DFT results

Task: estimate the LDA result for AuAl (space group Fd-3m).
Answer: volume of the unit cell 264.2 Å³ and number of formula units Z 8